IrY4Se2 (Cmcm) was studied in r2SCAN+rVV10, where its energy above hull (E_hull) equals 68 meV atom⁻¹, its E_coh per atom equals 5.77 eV/atom, its electronic density of states at the Fermi level N(E_F) equals 0.54 per eV per atom, its bare linear specific-heat coefficient γ_b equals 8.89 mJ/(mol K²), its calculated density equals 6.64 g/cm³ and its formation energy with SOC equals -1.428 eV/atom. W7Ti (P4/mmm) was studied in PBEsol+DMFT, where its electronic specific-heat coefficient γ equals 7.152 mJ/(mol K²). Sn4SbAs2 (I-42m) was studied in r2SCAN+rVV10, where its energy above hull (E_hull) equals 65 meV atom⁻¹, its E_coh per atom equals 3.25 eV/atom, its electronic density of states at the Fermi level N(E_F) equals 0.33 per eV per atom, its bare linear specific-heat coefficient γ_b equals 5.39 mJ/(mol K²), its calculated density equals 5.95 g/cm³ and its formation energy with SOC equals 0.004 eV/atom. NbW (Fd-3m) was studied in r²SCAN, where its lowest q = 0 optical phonon frequency ν_opt (minus sign if imaginary) equals 171.4 cm^-1, its directionally averaged linear coefficient of thermal expansion (CTE) at 300 K equals 5.479 ppm/K, its mean Gruneisen parameter ⟨γ⟩ (300 K) equals 1.706, its heat capacity at constant pressure (300 K) equals 48.24 J/(mol K) and its entropy at 298.15 K equals 63.68 J/(mol K).